Simulation summary

A randomly substituted solid solution of MgW0.25Mo0.75O4 [P2/c] was studied in r2SCAN, where its mean nearest neighbour distances (W–O) equals 1.85 Å and its mean nearest neighbour distances (Mo–O) equals 1.83 Å.
A random alloy of Zn0.125Mg0.875GeP2 [I-42d] was studied in r2SCAN, where its mean nearest neighbour distances (Zn–P) equals 2.41 Å and its mean nearest neighbour distances (Mg–P) equals 2.53 Å.
A randomly substituted solid solution of ZnSeS (S content 10.9%) [F-43m] was studied in r2SCAN, where its mean nearest neighbour distances (Zn–Se) equals 2.45 Å and its mean nearest neighbour distances (Zn–S) equals 2.36 Å.
A randomly substituted solid solution of Sn0.879Si0.121Se2 [P-3m1] was studied in r2SCAN+rVV10, where its mean nearest neighbour distances (Sn–Se) equals 2.71 Å and its mean nearest neighbour distances (Si–Se) equals 2.51 Å.
Within r2SCAN, a random alloy of Mg0.933Pt0.067S [Fm-3m] is found to have a mean nearest neighbour distances (Mg–S) of 2.61 Å and a mean nearest neighbour distances (Pt–S) of 2.60 Å.
Within r2SCAN+U, a random alloy of BaCr0.25Co0.75P2O7 [P-1] is found to have a mean nearest neighbour distances (Cr–O) of 2.11 Å and a mean nearest neighbour distances (Co–O) of 2.07 Å.
A randomly substituted solid solution of Ta0.5Ti0.5B2 [P6/mmm] was studied in r2SCAN, where its mean nearest neighbour distances (Ta–B) equals 2.41 Å and its mean nearest neighbour distances (Ti–B) equals 2.39 Å.